Simulation summary

PbCd$_4$Se$_2$Te$_3$ (#119) by r²SCAN => cell length a 4.567 Å, lattice constant c 33.36 Å, density 5.716 g/cm^3, mean nearest-neighbour distance 2.779 Å
GaAl$_5$P$_6$ (#115), at 4 GPa by r²SCAN => cell length a 3.817 Å, lattice constant c 16.17 Å, density 2.752 g/cm^3, mean nearest-neighbour distance 2.336 Å, minimum first-shell coordination distance d$_{min}$ of Al 2.334 Å, distance from Al to its farthest first-shell neighbor 2.337 Å